DFT results

Within DFT (r2SCAN), SrCu2Sn2 (space group I4/mmm) is found to have a N_4d(EF) of Sr in states/(eV·Sr atom) of 0.31, a N_3d(EF) of Cu in states/(eV·Cu atom) of 0.10, a N_5s(EF) of Sn in states/(eV·Sn atom) of 0.042 and a N_5p(EF) of Sn in states/(eV·Sn atom) of 0.41.
Within DFT (r2SCAN), AgPdTeO₆ (space group No. 163) is found to have a N_4d(EF) of Ag in states/(eV·Ag atom) of 1.17, a N_4d(EF) of Pd in states/(eV·Pd atom) of 0.23, a N_5s(EF) of Te in states/(eV·Te atom) of 0.007, a N_5p(EF) of Te in states/(eV·Te atom) of 0.039 and a N_2p(EF) of O in states/(eV·O atom) of 0.21.
Within DFT (r2SCAN), V3Co4Zn (space group P4/mmm) is found to have a N_3d(EF) of V in states/(eV·V atom) of 1.18, a N_3d(EF) of Co in states/(eV·Co atom) of 0.31 and a N_3d(EF) of Zn in states/(eV·Zn atom) of 0.010.
Within DFT (r2SCAN), Pd₂₁Sn₂P₆ (space group No. 225) is found to have a N_4d(EF) of Pd in states/(eV·Pd atom) of 0.15, a N_5s(EF) of Sn in states/(eV·Sn atom) of 0.033, a N_5p(EF) of Sn in states/(eV·Sn atom) of 0.32 and a N_3p(EF) of P in states/(eV·P atom) of 0.19.
Within DFT (r2SCAN), Pd4AuSb (space group C2/m) is found to have a N_4d(EF) of Pd in states/(eV·Pd atom) of 0.36, a N_5d(EF) of Au in states/(eV·Au atom) of 0.15, a N_5s(EF) of Sb in states/(eV·Sb atom) of 0.13 and a N_5p(EF) of Sb in states/(eV·Sb atom) of 0.50.
Pb4ZrSb3O13 (space group R3m) was studied in DFT (r2SCAN), where its N_6s(EF) of Pb in states/(eV·Pb atom) equals 0.035, its N_6p(EF) of Pb in states/(eV·Pb atom) equals 0.23, its N_4d(EF) of Zr in states/(eV·Zr atom) equals 0.19, its N_5s(EF) of Sb in states/(eV·Sb atom) equals 0.18, its N_5p(EF) of Sb in states/(eV·Sb atom) equals 0.016 and its N_2p(EF) of O in states/(eV·O atom) equals 0.049.
DyCo₃Ga₂ (space group No. 191) was studied in DFT (r2SCAN), where its N_5d(EF) of Dy in states/(eV·Dy atom) equals 0.36, its N_3d(EF) of Co in states/(eV·Co atom) equals 0.71, its N_4s(EF) of Ga in states/(eV·Ga atom) equals 0.020 and its N_4p(EF) of Ga in states/(eV·Ga atom) equals 0.24.
La₆Sb₃Te₂Se (space group No. 12) was studied in r2SCAN+rVV10, where its N_5d(EF) of La in states/(eV·La atom) equals 0.60, its N_4f(EF) of La in states/(eV·La atom) equals 0.12, its N_5s(EF) of Sb in states/(eV·Sb atom) equals 0.002, its N_5p(EF) of Sb in states/(eV·Sb atom) equals 0.080, its N_5s(EF) of Te in states/(eV·Te atom) equals 0.003 and its N_5p(EF) of Te in states/(eV·Te atom) equals 0.061.